DFT results

1. PtS [P4_2/mmc, tetragonal]: r2SCAN r2SCAN band gap at 300 K 0.67 eV [measured: band gap 0.64 eV (tetragonal, B17, polycrystal, thermal gap, p-type)]
2. Ga7AlAs8 [F-43m, cubic]: r2SCAN r2SCAN band gap at 300 K 0.93 eV